Simulation summary

Al1 B1 P2 (#160), +2% uniaxial strain parallel to [11-20] by r²SCAN => computed smallest direct gap 1.571 eV
Mg4 Sc1 (#87) by PET-OMAD-S (machine-learned potential) => volume 22.6 Å³ per atom
GeSi2N4 (Fd-3m) by r²SCAN => net moment 0.00 μB per atom
Cu4 Po1 Rb1 S2 (#123) by r²SCAN => energy above competing phases 27 meV/atom
Li11BiO7 (C2/c) by r²SCAN => mean electron mass 0.31 electron masses
Ga1 Mg2 Ni4 Sn1 (#123) by r²SCAN => density 7.30 g/cm³, cohesive energy 3.77 eV/atom, states at Fermi level 0.52 per eV per atom
Bi2 Mg1 Mn2 O2 Sr2 (#139), u: 5.7, double counting: following, kelvin: 600 by PBEsol+DMFT at 600 K with U = 5.7 eV => magnetic ions' share of the states at the poorer edge of the gap by DMFT, taken as 0 if there is no gap or a wide band sets it 19 %
hexagonal diamond Si (P63/mmc), (10-10) surface, 10.0 Å film, hydrogen-capped by PET-OMat-S (machine-learned potential) => surface energy relative to the bulk and H2 molecules 0.081 J/m²
niningerite (magnesium sulfide) by GW (G0W0@PBE) => computed band gap 4.27 eV
rhombohedral Al4C3 (R-3m) by PBEsol on HSE06 bands with spin–orbit coupling => electron mobility at 300 K (mean over directions) 248.7 cm²/(V s), electron mobility at 300 K (in the basal plane) 310.2 cm²/(V s), electron mobility at 300 K (along c) 125.8 cm²/(V s), hole mobility at 300 K (mean over directions) 22.30 cm²/(V s), hole mobility at 300 K (in the basal plane) 28.09 cm²/(V s), hole mobility at 300 K (along c) 10.74 cm²/(V s)
I1 O5 Ta1 (#28) by r²SCAN => density 6.38 g/cm³, cohesive energy 4.96 eV/atom
Cl2 Cs1 Li5 Te2 (#21) by PBE => density 3.10 g/cm³, energy above competing phases 61 meV/atom, cohesive energy 2.99 eV/atom